Computed values

ordered Sn<sub>0.75</sub>Ge<sub>0.25</sub>O<sub>2</sub> (space group Immm) by r²SCAN -> unit cell volume 273.1 Å³, number of atoms in the cell 24
LaIrGa<sub>6</sub> (space group P4/mmm) by r²SCAN -> volume of the conventional unit cell 150.9 Å³, number of atoms in the cell 8
RbMnBi (space group P4/nmm) by WC (remark: not the ground state) -> volume of the conventional unit cell 196.7 Å³, number of atoms in the cell 6
PtIrSi<sub>2</sub> (space group P2<sub>1</sub>/m) by SevenNet-l3i5 (machine-learned potential) -> unit cell volume (Z = 2) 120.5 Å³
CsCuZnAl<sub>4</sub>Ge<sub>4</sub>S<sub>12</sub> (space group I-4) by r2SCAN+rVV10 -> unit cell volume 1032 Å³, number of atoms in the cell 46, volume per atom 22.44 Å³
AgTaO3 (space group R-3c) by HSEsol -> conventional cell volume (hexagonal axes, 30 atoms) 354.6 Å³
Pt<sub>2</sub>Pd<sub>10</sub>AsP (space group I4/mmm) by r²SCAN -> volume of the unit cell 430.9 Å³, number of formula units Z 2
RbCoS<sub>2</sub> (space group R-3m) by r²SCAN -> conventional cell volume (hexagonal axes, Z = 3) 232.4 Å³
Mg<sub>2</sub>Al<sub>2</sub>Se<sub>5</sub> (space group P-3m1) by HSE -> unit cell volume (9 atoms) 219.5 Å³
ZrC (space group P6/mmm) by LDA -> cell volume V 78.35 Å³, number of formula units Z 3, volume per atom 13.06 Å³
Ca3LaIr2 (space group C2/m) by r²SCAN -> cell volume V (24 atoms) 634.6 Å³
AlIr (space group R-3m) by GGA-PBE -> unit cell volume (hexagonal axes) 85.68 Å³, number of formula units Z 3